Calculated properties

Task: estimate the LDA result for FeMnN (space group P31m).
Answer: incompressibility 146 GPa

Task: estimate the MACE-MPA-0 (machine-learned potential) result for Co2Pt3NiCuAu (space group P-1).
Answer: incompressibility 204 GPa

Task: estimate the r2SCAN+rVV10 result for Mn3WO6 (space group R-3).
Answer: incompressibility 142 GPa

Q: What does r²SCAN give for Nb3AsS6 (space group P63/mcm)?
A: The incompressibility is 83 GPa.

Task: estimate the r²SCAN result for Mg2LaGe2 (space group I4/mmm).
Answer: incompressibility 64 GPa

Task: estimate the GGA-PBEsol result for AgRhMg4 (space group P4/mmm).
Answer: incompressibility 65 GPa

Task: estimate the r²SCAN result for La4SiO8 (space group Pnma).
Answer: incompressibility 119 GPa

Task: estimate the r2SCAN+rVV10 result for Y6Sb2Te3S (space group C2/m).
Answer: incompressibility 68 GPa

Q: What does r²SCAN give for Hf4LaN6 (space group C2/m)?
A: The incompressibility is 181 GPa.

Task: estimate the r2SCANh result for ulexite (NaCaB5O6(OH)6·5H2O).
Answer: incompressibility 39 GPa

Q: What does r2SCAN+rVV10 give for CuIn5Se8 (space group P-42m)?
A: The incompressibility is 37 GPa.

Q: What does r²SCAN give for Mg2Ca2OF6 (space group Fd-3m)?
A: The incompressibility is 98 GPa.

Task: estimate the PET-MAD-S 1.6 (machine-learned potential) result for HgAuAgLi2Hf (space group Pm) (superlattice with 1/1 periodicity).
Answer: incompressibility 58 GPa

Task: estimate the r2SCAN+rVV10 result for In7P5S3 (space group R3m).
Answer: incompressibility 55 GPa

Q: What does r²SCAN give for Ta6CrMo5 (space group Immm)?
A: The incompressibility is 238 GPa.

Q: What does GGA-PBEsol give for Pd2Co3V (space group C2/m)?
A: The incompressibility is 219 GPa.